{"compound": "LiMgVO4", "space_group": "#63", "method": "r2SCAN meta-GGA", "Pugh's ratio B/G": 1.72, "P-wave velocity V_P [km s⁻¹]": 7.56, "transverse elastic wave velocity v_t [km s⁻¹]": 4.33, "Debye-averaged speed of sound [km s⁻¹]": 4.81, "Debye temperature [K]": 649, "κ_min [W m-1 K-1]": 1.9}